Computed values

Within r2SCAN, GaAuMg2Sr (I4mm, No. 107) is found to have a Sr-site Vzz of 4.33 ×10²¹ V/m², an asymmetry parameter of the electric field gradient at Sr of 0.00, an unsigned quadrupole coupling constant (QCC) of Sr of 31.9 MHz, a highest Sr NQR frequency of 5.32 MHz, a Mg-site Vzz of 0.24 ×10²¹ V/m² and an asymmetry parameter of the electric field gradient at Mg of 0.04.
Within r2SCAN, V and Zn on each other's sites in Zn3V2O8 (Cmce) (charge: 0) is found to have a formation energy of a close antisite pair of 3.25 eV.
Within PET-OMat-S (machine-learned potential), the neutral Rh_Nb defect in Rh5NbSi (P4/mmm, No. 123) (28-atom host supercell, chemical potentials taken from the elemental phases) is found to have a defect formation energy of 2.2 eV.
amorphous indium-arsenic-sulfur (18 at.% In, 44 at.% As and 38 at.% S) was studied in r²SCAN+rVV10 (remark: a learned potential made the glass), where its electronic contribution to the dielectric constant equals 9.54 and its relative permittivity εr (static) equals 16.6.
NaBaP3O9·3H2O (P-1) was studied in HSE06, where its calculated direct gap Eg^dir equals 7.27 eV and its calculated band gap with SOC equals 7.23 eV.
CuGaS2(110) on top of Ga2Se3(010) was studied in r²SCAN+rVV10, where its interfacial work of separation equals 1.19 J/m^2, its minimum distance across the interface d_min equals 2.29 angstrom and its interfacial dipole energy equals 0.610 eV.
TlK2AsBr6 (R3, No. 146) was studied in r²SCAN+rVV10 shifted to the HSE06 gap, where its refractive index in the long-wavelength limit equals 2.19, its electronic contribution to the dielectric constant equals 4.78, its refractive index n (λ = 589 nm) equals 2.47, its long-wavelength birefringence equals 0.022, its optical anisotropy Δn (589 nm) equals 0.067 and its direct absorption onset at α = 1 μm⁻¹ equals 2.24 eV.
Within r2SCAN, ordered PdSn0.5Si0.5 (P21/m, No. 11) is found to have a Sn-site Vzz of -6.64 ×10²¹ V/m², an asymmetry parameter of the electric field gradient at Sn of 0.26, a Si-site Vzz of -2.20 ×10²¹ V/m² and an asymmetry parameter of the electric field gradient at Si of 0.68.
Within PBEsol, GaCsC2S6 (R-3, No. 148) is found to have a minimum optical phonon frequency ω_min at the Γ point (imaginary modes negative) of 30.23 cm-1.
Within PET-OMat-S (machine-learned potential), NiCu2Y6Mg3 (Cmmm, No. 65) ((010) plane strained biaxially by -0.5%) is found to have a minimum optical phonon frequency ω_min at the Γ point (imaginary modes negative) of 67.50 cm-1.
Within r2SCAN, TaVC2 (R-3m) is found to have an average atomic basin volume of tantalum from Bader analysis of 10.3 Å3, an average atomic basin volume of vanadium from Bader analysis of 7.8 Å3 and an average atomic basin volume of carbon from Bader analysis of 11.2 Å3.
RhHf2Sc (Immm, No. 71) was studied in r2SCAN, where its CIE 1976 lightness equals 79, its CIE a* equals 0.00, its color parameter b* equals 6 and its chroma (C*ab) equals 6.